DFT results

Hf4LiCu in Cmmm; PBEsol; unit-cell volume: 221.8 Å³; number of atoms in the cell: 12
Cu3MoO6 in P1; r2SCAN+U; unit-cell volume: 110.2 Å³; number of formula units Z: 1; volume per atom: 11.02 Å³
Sr2BiNbO6 in Pmm2; SevenNet-0 (machine-learned potential); unit-cell volume: 176.0 Å³; number of formula units Z: 1
Sc2Pd3Sn2 in R3m; PET-OMat-S (machine-learned potential); unit-cell volume (hexagonal axes, 21 atoms): 413.1 Å³
CoIrAl2 in P4/mmm; PBE; unit-cell volume: 50.86 Å³; number of formula units Z: 1
HgAl2SnO6 in R-3; HSE06; unit-cell volume (hexagonal axes, Z = 3): 376.4 Å³
ScTi4N5 in C2/m; r²SCAN; unit-cell volume: 196.0 Å³; number of formula units Z: 2
Nb4B2SnSb in P-6m2; PBEsol; unit-cell volume: 128.7 Å³; number of atoms in the cell: 8